With r2SCAN+rVV10, we obtain for Ge₂Te₃ [P3̄] a barrier to sliding of 5.46 meV/Å² and a barrier to sliding, at the harder gap if there are two of 5.46 meV/Å².
Calculations on zirconium niobium selenide (ZrNbSe₄) [P2/m] with r2SCAN+rVV10 yield a barrier to sliding of 3.09 meV/Å² and a barrier to sliding, at the harder gap if there are two of 3.09 meV/Å².
With r2SCAN+D4, we obtain for SiSeS [P2₁/c] a barrier to sliding of 1.21 meV/Å² and a barrier to sliding, at the harder gap if there are two of 1.21 meV/Å².
With optB86b-vdW, we obtain for SbSe₂ [C2/m] a barrier to sliding of 2.36 meV/Å² and a barrier to sliding, at the harder gap if there are two of 2.36 meV/Å².
With vdW-DF-cx, we obtain for Sb(SeO3)F3 [P-1] a barrier to sliding of 1.43 meV/Å² and a barrier to sliding, at the harder gap if there are two of 1.71 meV/Å².
With r2SCAN+U+rVV10, we obtain for Cu5Al5SiO12 [Pm] a barrier to sliding of 1.99 meV/Å² and a barrier to sliding, at the harder gap if there are two of 1.99 meV/Å².
With r2SCAN+D4, we obtain for ScSbS₃ [R3m] a barrier to sliding of 1.71 meV/Å² and a barrier to sliding, at the harder gap if there are two of 1.71 meV/Å².
Calculations on Ca2ZrN2 [P-3m1] with r2SCAN+rVV10 yield a barrier to sliding of 1.94 meV/Å² and a barrier to sliding, at the harder gap if there are two of 1.94 meV/Å².
With r2SCAN+U+rVV10, we obtain for Cr11O15Cl3 [R-3] a barrier to sliding of 0.94 meV/Å².
Calculations on niobium palladium telluride (NbPd₂Te₃) [P2₁/m] with r2SCAN+rVV10 yield a barrier to sliding of 4.21 meV/Å² and a barrier to sliding, at the harder gap if there are two of 4.21 meV/Å².
With optB86b-vdW, we obtain for BS [R3m] a barrier to sliding of 1.01 meV/Å² and a barrier to sliding, at the harder gap if there are two of 1.01 meV/Å².
Calculations on GaGe₂Si₁₅Te₂ [C2/m] with r2SCAN+D4 yield a barrier to sliding of 2.20 meV/Å².
Calculations on TaHS₂ [P3m1] with r2SCAN+rVV10 yield a barrier to sliding of 2.49 meV/Å² and a barrier to sliding, at the harder gap if there are two of 2.49 meV/Å².
Calculations on Zr₂BCl₂ [R3̄m] with vdW-DF3-opt2 yield a barrier to sliding of 1.22 meV/Å² and a barrier to sliding, at the harder gap if there are two of 1.22 meV/Å².
Calculations on Hf₂GeTe₂ [P3̄c1] with r2SCAN+rVV10 yield a barrier to sliding of 0.34 meV/Å² and a barrier to sliding, at the harder gap if there are two of 0.34 meV/Å².